compound, symmetry, method, conventional cell volume [Å³], number of formula units Z, volume per atom [Å³]
Zr₃Ni₂Si₃Ge, "Cm, monoclinic", DFT-PBEsol, 275.5, 2, 15.30